DFT results

1. platinum zinc aluminum silicide Pt<sub>4</sub>ZnAlSi [P4/mmm, No. 123]: r2SCAN phonon-limited resistivity at 300 K 4.4 μΩ cm
2. B<sub>2</sub>AsBi [P-4m2, No. 115]: r2SCAN energy of formation 0.45 eV/atom
3. Y<sub>2</sub>B<sub>2</sub>Cl [P6<sub>3</sub>/mmc, No. 194]: r²SCAN+rVV10 energy of formation -1.15 eV/atom
4. TlNdS2 [R-3m]: r²SCAN+rVV10 density 6.20 g/cm³, energy above competing phases -9 meV/atom